Simulation summary

* CsAgBiBr6 [C2]: r2SCAN+rVV10 shifted to the HSE06 gap calculated onset above band gap 0.09 eV, onset of direct absorption at 10 per μm 1.33 eV, direct absorption at 589 nm 11 per μm, efficiency of an ideal solar cell 0.5 μm thick by direct absorption 21.6 %
* Ba2IrPdAl4 [Amm2]: DFT (r2SCAN) calculated band gap 0.00 eV
* SrZnSi [P63/mmc], electron transport: r2SCAN+SOC (remark: The undoped crystal's own electrons and holes change the coefficient by 10 μV/K or more up to 10²¹ per cm³ at 300 K, up to 10²¹ at 600 K and up to 10²¹ at 900 K, and the second set's often at heavier doping and lower temperature too. Those values hang on the overlap, and on giving electrons and holes the same relaxation time. r2SCAN can close a real gap. HSE06 gives these bands no gap) highest power factor over relaxation time (600 K) 5.0 ×10¹⁰ W/(m K² s), highest power factor over relaxation time (900 K) 8.5 ×10¹⁰ W/(m K² s)
* CaBiSbF8 [Cm]: TM (remark: doubtful: it includes the strain energy of another functional's geometry) energy of formation -2.89 eV per atom
* K2(H3PO4)(SeO4) [Pc]: DFT (r2SCAN) energy of formation -1.61 eV per atom
* C7H5BrO2 [P21/c]: r2SCAN+rVV10 energy above hull 276 meV/atom, cohesive energy 5.08 eV/atom, density 2.13 g/cm³
* Sr2NdTaO6 [P21/c], N atom occupying an O lattice site, Wyckoff position 4e at (0.37, 0.27, 0.56): hybrid DFT (HSE06) (remark: 4f levels left out) transition level above valence band (+3/+2) 1.30 eV, transition level below conduction band (+3/+2) 3.97 eV, transition level above valence band (0/-1) 2.10 eV, transition level below conduction band (0/-1) 3.17 eV
* VMnGa [P63/mmc]: r2SCAN+SOC orbital moments (spins along c, V) -0.023 μB, orbital moments (spins along a, V) -0.023 μB
* LaMnCoP2 [I-4m2]: DFT (r2SCAN) elastic constant (C11) 179 GPa, elastic constant (C12) 42.6 GPa, elastic constant (C13) 65.4 GPa, elastic constant (C33) 111 GPa, elastic constant (C44) 51.1 GPa, elastic constant (C66) 64.3 GPa
* hexagonal ZrP: DFT (r2SCAN) colour CIELAB (L*) 76, colour CIELAB (a*) 0.00, colour CIELAB (b*) 10, colour CIELAB (C*) 10
* Sr3Rh2Bi4 [C2/m]: r2SCAN+rVV10 field gradient Vzz (Rh) 2.59 ×10²¹ V/m², field gradient's asymmetry (Rh) 0.38
* Mo2SSe2Te [Pm]: HSE06+D3 lowest optical phonon at the zone centre (negative if imaginary) 108.7 cm⁻¹
* Na2TlInF6 [R3], shear strain of +4.5% between the [0001] and [11-20] directions: DFT (PBEsol) lowest optical phonon at the zone centre (negative if imaginary) 49.66 cm⁻¹, mean electronic relative permittivity 2.483, long-wavelength refractive index (mean over directions) 1.576
* BiInSn2Se5 [Cmc21]: r2SCAN+rVV10 quadrupole coupling size (In) 122 MHz, highest NQR line (In) 18.9 MHz
* CaCdSe2 [P4/nmm]: r2SCAN+rVV10 bulk modulus 61 GPa
* Sn3GeS2Se6 [P3m1], +1.6% (0001) biaxial strain, out-of-plane dimension fixed: r2SCAN+D3(BJ) lowest optical phonon at the zone centre (negative if imaginary) 14.92 cm⁻¹
* SrAu6Ga2 [C2/m]: DFT (r2SCAN) electrons per atom (filled shells, Au 5d) 9.7, band centre from the Fermi level (filled shells, Au 5d) -4.59 eV, electrons per atom (filled shells, Ga 4s) 1.4, band centre from the Fermi level (filled shells, Ga 4s) -6.63 eV, electrons per atom (filled shells, Ga 4p) 2.4, band centre from the Fermi level (filled shells, Ga 4p) -3.97 eV
* Bi2CoMnO6 [C2/c], at T = 300 K: r2SCAN+U median free path (heat carriers) 20 nm, median speed (heat carriers) 2.2 km/s, median lifetime (heat carriers) 8.6 ps
* RbAuSeS2 [C2/c]: r2SCAN+rVV10 electron density of states mass 0.62 m_e, effective density of conduction states at 300 K 1.2e+19 per cm³, distance to the next conduction band 0.52 eV, hole mass 1.3 m_e, hole density of states mass 3.6 m_e, effective density of valence states at 300 K 1.7e+20 per cm³
* tetragonal PbTiO3(210) deposited on tetragonal Ba2PbO4(001): r2SCAN+rVV10 with HSE06 band edges valence offset (film less substrate) 1.50 eV, conduction offset (film less substrate) 1.95 eV
* TlIn2GaF6 [R-3]: DFT (r2SCAN) electron density of states mass 1.7 m_e, effective density of conduction states at 300 K 5.7e+19 per cm³, distance to the next conduction band 0.78 eV, hole mass 1.9 m_e, hole density of states mass 5.6 m_e, effective density of valence states at 300 K 3.3e+20 per cm³
* GaN, defect pair of a Ga vacancy and a Be atom occupying a Ga lattice site: hybrid DFT (HSE06) (remark: Be_Ga–v_Ga can rearrange into a lower defect) net spin moment (charge -2) 2 μB, net spin moment (charge -3) 1 μB
* Au3In2GaO6 [C2/m]: DFT (PBEsol) volume 13.7 Å³ per atom
* TlFe2S3 [P21/m]: DFT (r2SCAN) bulk over shear modulus 1.89, longitudinal sound speed 2.45 km/s, transverse sound speed 1.36 km/s, mean sound speed 1.52 km/s, Debye temperature 159 K, minimum lattice thermal conductivity 0.36 W/(m K)
* cubic diamond (C), defect pair of the C self-interstitial and As at a substitutional site: hybrid DFT (HSE06) net spin moment (charge +2) 1 μB, net spin moment (charge 0) 1 μB, net spin moment (charge -1) 0 μB
* NaAs3O4I2 [Amm2]: M06 calculated smallest direct gap 2.433 eV
* ScZrP [P-62m]: DFT (r2SCAN) interband ε2 (0.5 eV) 28, interband ε2 (0.75 eV) 19, interband ε2 (1 eV) 15, interband ε2 (1.25 eV) 19, interband ε2 (1.5 eV) 21, interband ε2 (2 eV) 31
* Cs2PbTeSe [P21/m]: r2SCAN+rVV10 shifted to the HSE06 gap refractive index at 589 nm (at 31° from c) 2.47, refractive index at 589 nm (at 43° from a) 2.65, refractive index at 589 nm (along b) 3.20
* NaAsBr4 [C2/c]: r2SCAN+rVV10 volume 29.5 Å³ per atom
* RhVSe4 [Cm]: r2SCAN+rVV10 states at the Fermi level 0.13 per eV per atom
* Al3BC3 [P63cm], C vacancy, 6c (0.33, 0, 0.02): r2SCAN with HSE06 band edges (remark: further charges may be stable) unpaired electrons (charge +2) 0.00, unpaired electrons (charge +1) 1, unpaired electrons (charge 0) 0.00, unpaired electrons (charge -1) 1
* HgCN2 [P21/c]: r2SCAN+rVV10 gap slope with pressure -13.9 meV/GPa, calculated gap slope with log volume 0.51 eV, calculated least direct gap slope with log volume 1.28 eV, hydrostatic bulk modulus 36.7 GPa